We ran rVV10 on GaAgP₂Se₄S₂ (C2, no. 5) and found that its cell volume (20 atoms) is 472.1 Å³.

When In₂AsPS₆ (Pmmn, no. 59) is calculated with optPBE-vdW, the unit cell volume is 523.8 Å³ and the number of formula units Z is 2.

When Li₂CP₂ (I4/mmm, no. 139) is calculated with PBEsol, the unit cell volume (10 atoms) is 235.2 Å³.

When Al₂InP₃ (I-4m2, no. 119) is calculated with LDA, the volume of the unit cell (12 atoms) is 260.8 Å³.

When Al₂LiNaO₄ (C222₁, no. 20) is calculated with PBEsol, the unit cell volume is 370.6 Å³ and the number of atoms in the cell is 32.

When rutile VO₂ is calculated with LDA (remark: doubtful), the cell volume V is 56.43 Å³ and the number of formula units Z is 2.

We ran MACE-MPA-0 (machine-learned potential) on Co₃Fe₃Mn (Fmm2, no. 42) and found that its unit cell volume (Z = 4) is 322.7 Å³.

We ran LDA on VSe₂ (P-3m1, no. 164) and found that its unit cell volume (Z = 1) is 54.46 Å³ and its volume per atom is 18.15 Å³.

When AlB2-type NbB₂ (P6/mmm, no. 191) is calculated with PBEsol, the unit-cell volume is 27.30 Å³, the number of atoms in the cell is 3 and the volume per atom is 9.099 Å³.

We ran PBE on CoZnO2 (Cm) and found that its cell volume V is 97.10 Å³ and its number of atoms in the cell is 8.

We ran r²SCAN+rVV10 on C₄₀H₁₆Br₂N₈O₂ (C2, no. 5) and found that its cell volume (Z = 2) is 1624 Å³.

When ZrSi (Pnma, no. 62) is calculated with PBE, the unit-cell volume (16 atoms) is 283.7 Å³.

We ran LDA on Al₄C₂SSe (I-4, no. 82) and found that its conventional cell volume (16 atoms) is 247.1 Å³ and its volume per atom is 15.45 Å³.

We ran PBE on VSi₂ (I4/mmm, no. 139) and found that its volume of the conventional unit cell (6 atoms) is 76.95 Å³.

We ran SevenNet-0 (machine-learned potential) on Sn₃Ge₂C (I-4m2, no. 119) (remark: doubtful: it relaxed to a cell whose proportions differ from the given one's by over 8%) and found that its unit cell volume is 292.7 Å³ and its number of atoms in the cell is 12.

When Rh₃YC (Pm-3m, no. 221) is calculated with revPBE+U, the conventional cell volume (Z = 1) is 73.58 Å³.